{"compound": "KVO2(SO4)", "space_group": "P212121", "method": "r²SCAN", "refractive indices for light polarised (along a)": 1.865, "refractive indices for light polarised (along b)": 1.711, "refractive indices for light polarised (along c)": 1.749}
{"compound": "Ca3AlGa2Si2NbO14", "space_group": "C2", "system": "+1% strain along the [100] axis, no transverse cell relaxation", "method": "HSE", "calculated band gap [eV]": 5.4}
{"compound": "V6Nb", "space_group": "R-3", "system": "on the lattice of Ta6Nb", "method": "r²SCAN", "density of states within about 0.2 eV of the Fermi level [states/eV per atom]": 1.819}
{"compound": "Zr2AuN", "space_group": "Cmcm", "method": "r²SCAN", "mean Bader charge (Zr) [e]": 1.65, "mean Bader charge (Au) [e]": -1.31, "mean Bader charge (N) [e]": -1.99}
{"compound": "Sc4HfCu5", "space_group": "P4/mmm", "method": "r²SCAN", "volume [Å³/atom]": 17}
{"compound": "Ti4Fe2Ga5", "space_group": "P2/m", "method": "r²SCAN", "net moment [μB/atom]": 0.1}
{"compound": "Mn2Ni3Au3", "space_group": "Pmmm", "method": "LDA", "remark": "doubtful: it includes the strain energy of another functional's geometry", "energy of formation [eV/atom]": 0.1}
{"compound": "PdTe0.25Sb0.75", "space_group": "P63/mmc", "system": "substitutionally disordered alloy", "method": "r²SCAN", "energy of formation [eV/atom]": -0.4}
{"compound": "Sr3(PO4)2", "space_group": "P21/c", "method": "r²SCAN", "field gradient Vzz (P) [×10²¹ V/m²]": -0.73, "field gradient's asymmetry (P)": 0.79}
{"compound": "delafossite CuAlO2", "space_group": "R-3m", "system": "electrons", "method": "r²SCAN + SOC", "highest power factor over relaxation time (with a coefficient of at least 100 microvolt per K, 600 K) [×10¹⁰ W/(m K² s)]": 13}
{"compound": "AlSiON glass (18.6 at.% Al, 18.6 at.% Si, 57.7 at.% O and 5 at.% N)", "method": "r²SCAN+rVV10", "remark": "a learned potential made the glass", "density [g/cm³]": 2.708, "Young's modulus [GPa]": 114.649, "mean coordination of the cations": 4.184, "mean bond length [Å]": 1.723, "formation energy [eV/atom]": -2.882}
{"compound": "YCrF6", "space_group": "Fm-3m", "system": "same cell size and shape as YTiF6", "method": "r²SCAN+rVV10", "net moment [μB/atom]": 0.4}